DFT results

- ZnIn2Se3S in P1: r²SCAN Fröhlich binding energy for holes 27 meV, electron Fröhlich polaron binding energy 13 meV